Calculated properties

## Cd1 Hg2 Te3 (Cc)
r²SCANh results
calculated least direct gap: 0.49 eV
density: 7.07 g/cm³
energy above competing phases: 4 meV/atom

## AgCd2GaSe2S2 (Cm)
HSE06 results
calculated least direct gap: 0.98 eV
calculated band gap with spin-orbit coupling: 0.96 eV